DFT results

crystal  space group  theory  result
Cs3Co(NO2)6  Fm-3  r2SCAN+U  field gradient's asymmetry (O) 0.62; quadrupole coupling size (O) 12.8 MHz; highest NQR line (O) 3.62 MHz
ScZrRhAu  P4mm, no. 99  DFT-r2SCAN  field gradient's asymmetry (Rh) 0.00
Sr6PN2  R-3, no. 148  r2SCAN+rVV10  field gradient's asymmetry (Sr) 0.60; field gradient's asymmetry (P) 0.00
LiAgRhF6  P-31c, no. 163  DFT-r2SCAN  field gradient's asymmetry (F) 0.45